{"formula": "Sc2MgO", "sg": "R3m", "xc": "r2SCAN meta-GGA", "spectral width of the indefinite-permittivity range [eV]": 0.00, "mean imaginary dielectric constant ε₂ due to interband transitions at wavelengths of 800 to 2500 nm": 32}
{"formula": "Sc5RhPd2", "sg": "Pbam", "xc": "r2SCAN meta-GGA", "spectral width of the indefinite-permittivity range [eV]": 0.00, "mean imaginary dielectric constant ε₂ due to interband transitions at wavelengths of 800 to 2500 nm": 37}
{"formula": "Mg2Al", "sg": "C2/m", "xc": "r2SCAN meta-GGA", "spectral width of the indefinite-permittivity range [eV]": 0.00, "mean imaginary dielectric constant ε₂ due to interband transitions at wavelengths of 800 to 2500 nm": 73}
{"formula": "SrPd4In6", "sg": "P-6m2", "xc": "r2SCAN meta-GGA", "spectral width of the indefinite-permittivity range [eV]": 0.00, "mean imaginary dielectric constant ε₂ due to interband transitions at wavelengths of 800 to 2500 nm": 51}
{"formula": "Sr3Ag2Al9", "sg": "Immm", "xc": "r2SCAN meta-GGA", "spectral width of the indefinite-permittivity range [eV]": 0.00, "mean imaginary dielectric constant ε₂ due to interband transitions at wavelengths of 800 to 2500 nm": 40}
{"formula": "La3Pd4Ga4", "sg": "Immm", "xc": "r2SCAN meta-GGA", "spectral width of the indefinite-permittivity range [eV]": 0.00, "mean imaginary dielectric constant ε₂ due to interband transitions at wavelengths of 800 to 2500 nm": 41}
{"formula": "Sc3HfZn2", "sg": "P4/mmm", "xc": "r2SCAN meta-GGA", "spectral width of the indefinite-permittivity range [eV]": 0.00, "mean imaginary dielectric constant ε₂ due to interband transitions at wavelengths of 800 to 2500 nm": 28}
{"formula": "Y2Zn3Si", "sg": "Pmm2", "xc": "r2SCAN meta-GGA", "spectral width of the indefinite-permittivity range [eV]": 0.00, "mean imaginary dielectric constant ε₂ due to interband transitions at wavelengths of 800 to 2500 nm": 30}
{"formula": "CaZn3Al2", "sg": "Cmcm", "xc": "r2SCAN meta-GGA", "spectral width of the indefinite-permittivity range [eV]": 0.00, "mean imaginary dielectric constant ε₂ due to interband transitions at wavelengths of 800 to 2500 nm": 39}
{"formula": "TaV2Rh", "sg": "P4_2/mmc", "xc": "r2SCAN meta-GGA", "spectral width of the indefinite-permittivity range [eV]": 0.00, "mean imaginary dielectric constant ε₂ due to interband transitions at wavelengths of 800 to 2500 nm": 68}
{"formula": "SrNi6Si4", "sg": "P-6m2", "xc": "r2SCAN meta-GGA", "spectral width of the indefinite-permittivity range [eV]": 0.00, "mean imaginary dielectric constant ε₂ due to interband transitions at wavelengths of 800 to 2500 nm": 38}
{"formula": "Sr5LaAg6", "sg": "Immm", "xc": "r2SCAN meta-GGA", "spectral width of the indefinite-permittivity range [eV]": 0.00, "mean imaginary dielectric constant ε₂ due to interband transitions at wavelengths of 800 to 2500 nm": 14}